{"compound": "TiVTc4", "space_group": "P4/mmm", "method": "GGA-PBEsol", "ΔE_f [eV/atom]": -0.25}
{"compound": "Au2GeSb", "space_group": "R-3m", "system": "(11-20) surface, 5.9 Å film", "method": "HISS", "theoretical energy gap [eV]": 0.00}
{"compound": "Mg3In4", "space_group": "I4/mmm", "method": "r²SCAN", "Im ε_inter at ħω = 3 eV": 4.6, "Im ε_inter at ħω = 5 eV": 1.0}
{"compound": "Al1 Sc1 Zn11", "space_group": "C2/m", "method": "r²SCAN", "Im ε_inter at ħω = 3 eV": 24, "Im ε_inter at ħω = 5 eV": 3.9}
{"compound": "Ag1 Cu3 In2 Ni2", "space_group": "R3m", "method": "r²SCAN", "crystal density [g/cc]": 9.465, "mean distance to the closest neighbouring atom [angstrom]": 2.568, "a-axis length [angstrom]": 4.301, "unit-cell parameter c [angstrom]": 21.21, "Cu-site bond length averaged over the 8 nearest neighbours [angstrom]": 2.623}
{"compound": "InTiWN2", "space_group": "P3m1", "method": "r²SCAN", "crystal density [g/cc]": 9.82, "E_coh [eV/atom]": 5.54, "density of states at the Fermi level [per eV per atom]": 0.39}
{"compound": "C2 N1 Ti3", "space_group": "Immm", "method": "r²SCAN", "ω_p [eV]": 5.35, "RMS Fermi velocity [×10⁵ m/s]": 6.59, "resistivity–mean free path product (ρλ) [×10⁻¹⁶ Ω m²]": 11.6, "lowest free-carrier plasma energy [eV]": 5.09, "max. plasma freq. [eV]": 5.68, "ρλ along the most favorable axis [×10⁻¹⁶ Ω m²]": 10.7}
{"compound": "Pd12 W1", "space_group": "Im-3", "system": "Zn on the Pd site (ZnPd), substitution level 1/24", "method": "HSE", "near-Fermi-level density of states (DOS, window half-width ≈ 0.4 eV) [states/eV per atom]": 0.543}